Simulation summary

r2SCAN+U gives MnNbCl6 in R-3 a min. optical phonon freq. of 90 cm⁻¹.